Simulation summary

* RuP2O7 in P-1: DFT-r2SCAN mean force-constant self-term for Ru 584 N/m, mean force-constant self-term for P 938 N/m, mean force-constant self-term for O 367 N/m